According to r²SCAN, V3CrRh (space group C2/m) has an energy above the ground-state hull of 133 meV atom⁻¹, an E_coh of 4.75 eV atom⁻¹, an electronic DOS g(E_F) of 0.84 per eV per atom, a bare linear specific-heat coefficient γ_b of 9.90 mJ/(mol K²) and a mass density of 7.79 g cm⁻³.
According to PBEsol+DMFT, Cr3Ge (space group Fm-3m) (+1% biaxial strain in the (111) plane, other dimensions held) has an electronic heat capacity coefficient of 16.988 mJ/(mol K²).